DFT results

Ca6As2S3 (space group C2/m) / r2SCAN+rVV10 / density 2.71 g cm⁻³ / formation energy ΔEcp relative to the most competing phases 114 meV atom⁻¹ / E_coh 4.48 eV atom⁻¹
AlP (space group Pbam) / r2SCAN meta-GGA / density 2.31 g cm⁻³ / formation energy ΔEcp relative to the most competing phases 198 meV atom⁻¹ / E_coh 4.04 eV atom⁻¹; vs expt.: AlP (cubic, F-43m): density = 2.4 g/cm³ (300 K); AlP (zincblende, F-43m): cohesive energy = 4.21 eV per atom
rock salt ScS / DFT (PBEsol) / density 3.75 g cm⁻³ / formation energy ΔEcp relative to the most competing phases 19 meV atom⁻¹ / D(EF) 0.50 per eV per atom; vs expt.: density = 3.59 g/cm³ (pycnometry)
melt-quenched amorphous HfO2–Ta2O5 (90.1 mol% HfO2, 9.9 mol% Ta2O5) / r2SCAN+rVV10 (remark: a learned potential made the glass) / density 9.22 g cm⁻³